Computed values

r2SCAN predicts that BiCuMo2O8 [P1] (remark: signs depend on the cell's orientation) has a second-harmonic generation coefficient d14 of 5.81 pm/V, a second-harmonic generation coefficient d13 of 5.11 pm/V, a second-harmonic generation coefficient d23 of -3.99 pm/V and a second-harmonic generation coefficient d33 of -0.80 pm/V.
r2SCAN gives Mg<sub>3</sub>Se<sub>2</sub>S [Cc] (remark: signs depend on the cell's orientation) a second-harmonic generation coefficient d33 of -2.97 pm/V, a second-harmonic generation coefficient d11 of 2.06 pm/V, a second-harmonic generation coefficient d12 of -2.05 pm/V, a second-harmonic generation coefficient d32 of 1.47 pm/V, a second-harmonic generation coefficient d31 of 1.46 pm/V and a second-harmonic generation coefficient d13 of -0.01 pm/V.
r2SCAN gives Cu<sub>2</sub>Ga<sub>2</sub>Se<sub>3</sub>S [C2] (remark: signs depend on the cell's orientation) a second-harmonic generation coefficient d23 of 41.9 pm/V, a second-harmonic generation coefficient d14 of 33.8 pm/V, a second-harmonic generation coefficient d16 of -30.1 pm/V and a second-harmonic generation coefficient d22 of 7.25 pm/V.
r2SCAN gives Ga<sub>2</sub>TeSe<sub>2</sub> [I4<sub>1</sub>md] (remark: signs depend on the cell's orientation) a second-harmonic generation coefficient d33 of 15.2 pm/V and a second-harmonic generation coefficient d31 of -3.85 pm/V.
r2SCAN predicts that ZnHfN<sub>2</sub> [P3m1] (remark: signs depend on the cell's orientation) has a second-harmonic generation coefficient d22 of -10.6 pm/V, a second-harmonic generation coefficient d33 of 4.51 pm/V and a second-harmonic generation coefficient d31 of 3.94 pm/V.
r2SCAN gives La<sub>4</sub>O<sub>4</sub>SeS<sub>2</sub> [Amm2] (remark: signs depend on the cell's orientation) a second-harmonic generation coefficient d31 of -10.1 pm/V, a second-harmonic generation coefficient d33 of -3.01 pm/V and a second-harmonic generation coefficient d32 of 0.34 pm/V.
r2SCAN predicts that ordered Ge<sub>0.3125</sub>Si<sub>0.6875</sub> [P1] (remark: signs depend on the cell's orientation) has a second-harmonic generation coefficient d14 of 0.14 pm/V, a second-harmonic generation coefficient d31 of 0.07 pm/V, a second-harmonic generation coefficient d11 of -0.07 pm/V and a second-harmonic generation coefficient d32 of 0.05 pm/V.
r2SCAN predicts that SrSiTeO6 [P312] (remark: signs depend on the cell's orientation) has a second-harmonic generation coefficient d22 of -2.95 pm/V.
r2SCAN predicts that ferroelectric LiTaO<sub>3</sub> (remark: signs depend on the cell's orientation) has a second-harmonic generation coefficient d33 of -14.0 pm/V, a second-harmonic generation coefficient d31 of -2.47 pm/V and a second-harmonic generation coefficient d22 of 0.45 pm/V.
r2SCAN gives C<sub>4</sub>H<sub>7</sub>KO<sub>6</sub> [Cc] (remark: signs depend on the cell's orientation) a second-harmonic generation coefficient d33 of 0.73 pm/V, a second-harmonic generation coefficient d31 of 0.64 pm/V, a second-harmonic generation coefficient d11 of -0.37 pm/V, a second-harmonic generation coefficient d12 of 0.17 pm/V, a second-harmonic generation coefficient d32 of -0.16 pm/V and a second-harmonic generation coefficient d13 of -0.13 pm/V.
r2SCAN predicts that Cu<sub>2</sub>Al<sub>2</sub>Te<sub>3</sub>Se [C2] (remark: signs depend on the cell's orientation) has a second-harmonic generation coefficient d23 of 19.3 pm/V, a second-harmonic generation coefficient d14 of 18.0 pm/V, a second-harmonic generation coefficient d16 of -12.3 pm/V and a second-harmonic generation coefficient d22 of 8.71 pm/V.